DFT results

| crystal | symmetry | theory | result |
|---|---|---|---|
| CsTl2BrF2 | P21/m | r2SCAN+rVV10 | magnitude of the Br quadrupole coupling constant 32.2 MHz; highest zero-field quadrupole resonance frequency of the Br nuclei 17.5 MHz; electric field gradient (EFG) V_zz at fluorine nuclei 3.86 ×10²¹ V/m²; quadrupole asymmetry parameter for fluorine 0.79 |
| Ba₂Ga₂Sn₃ | C2/m | DFT-r2SCAN | magnitude of the Ga quadrupole coupling constant 25.9 MHz; highest zero-field quadrupole resonance frequency of the Ga nuclei 13.0 MHz |
| BaAu4In2Al | R-3m | DFT-r2SCAN | magnitude of the In quadrupole coupling constant 101 MHz; highest zero-field quadrupole resonance frequency of the In nuclei 16.8 MHz; electric field gradient (EFG) V_zz at aluminum nuclei 0.49 ×10²¹ V/m²; quadrupole asymmetry parameter for aluminum 0.00; magnitude of the Al quadrupole coupling constant 1.74 MHz; highest zero-field quadrupole resonance frequency of the Al nuclei 0.522 MHz |
| ZrMnIn₅ | P4/mmm | DFT-r2SCAN | magnitude of the Mn quadrupole coupling constant 7.92 MHz; highest zero-field quadrupole resonance frequency of the Mn nuclei 2.38 MHz |
| KGaP4O12 | C2/m | DFT-r2SCAN | magnitude of the Ga quadrupole coupling constant 11.8 MHz; highest zero-field quadrupole resonance frequency of the Ga nuclei 6.50 MHz |
| Sr₁₂Ga₆Al | Im3̄ | DFT-r2SCAN | magnitude of the Ga quadrupole coupling constant 21.9 MHz; highest zero-field quadrupole resonance frequency of the Ga nuclei 11.5 MHz; electric field gradient (EFG) V_zz at aluminum nuclei 0.00 ×10²¹ V/m² |
| CaCu₄Zn₈ | I4/mmm | DFT-r2SCAN | magnitude of the Cu quadrupole coupling constant 12.6 MHz; highest zero-field quadrupole resonance frequency of the Cu nuclei 6.33 MHz |
| TlCu(SO₄)(OH) | P2₁/m | r2SCAN+U+rVV10 | magnitude of the S quadrupole coupling constant 5.77 MHz; highest zero-field quadrupole resonance frequency of the S nuclei 2.92 MHz |
| CsKMoBr₆ | P312 | r2SCAN+U+rVV10 | magnitude of the K quadrupole coupling constant 1.73 MHz; highest zero-field quadrupole resonance frequency of the K nuclei 0.864 MHz; electric field gradient (EFG) V_zz at molybdenum nuclei 14.4 ×10²¹ V/m²; quadrupole asymmetry parameter for molybdenum 0.00; magnitude of the Mo quadrupole coupling constant 7.68 MHz; highest zero-field quadrupole resonance frequency of the Mo nuclei 2.30 MHz |
| SrAg₂AlSi | Imm2 | DFT-r2SCAN | magnitude of the Al quadrupole coupling constant 5.07 MHz; highest zero-field quadrupole resonance frequency of the Al nuclei 1.40 MHz; electric field gradient (EFG) V_zz at silicon nuclei 1.25 ×10²¹ V/m²; quadrupole asymmetry parameter for silicon 0.43 |
| MgCoGeO4 | Imma | r2SCAN+U | magnitude of the Co quadrupole coupling constant 122 MHz; highest zero-field quadrupole resonance frequency of the Co nuclei 25.7 MHz; electric field gradient (EFG) V_zz at germanium nuclei -8.27 ×10²¹ V/m²; quadrupole asymmetry parameter for germanium 0.39; magnitude of the Ge quadrupole coupling constant 39.2 MHz; highest zero-field quadrupole resonance frequency of the Ge nuclei 6.45 MHz |
| ZrTiS₆ | Pm | r2SCAN+rVV10 | magnitude of the Ti quadrupole coupling constant 4.78 MHz; highest zero-field quadrupole resonance frequency of the Ti nuclei 0.970 MHz |